DFT-r2SCAN predicts that Ga3Zr10Sb3 (P-62m, no. 189) has a stiffness matrix element C11 of 215 GPa, a stiffness matrix element C12 of 99.3 GPa, a stiffness matrix element C13 of 51.1 GPa, a stiffness matrix element C33 of 217 GPa and a stiffness matrix element C44 of 59.1 GPa. r2SCAN+rVV10 predicts that C6H3O3NI2 (P-1) has a stiffness matrix element C45 of -5.1 GPa, a stiffness matrix element C46 of -1.4 GPa and a stiffness matrix element C56 of 0.9 GPa. DFT-r2SCAN predicts that NiZn4Se5 (P1, no. 1) has a stiffness matrix element C11 of 98.8 GPa, a stiffness matrix element C12 of 48.7 GPa, a stiffness matrix element C13 of 44.8 GPa, a stiffness matrix element C22 of 102 GPa, a stiffness matrix element C23 of 46.4 GPa and a stiffness matrix element C33 of 99.1 GPa. DFT-r2SCAN predicts that ZnTa2O6 (C2/m) has a stiffness matrix element C11 of 220 GPa, a stiffness matrix element C12 of 85.0 GPa, a stiffness matrix element C13 of 91.9 GPa, a stiffness matrix element C22 of 291 GPa, a stiffness matrix element C23 of 73.0 GPa and a stiffness matrix element C33 of 179 GPa.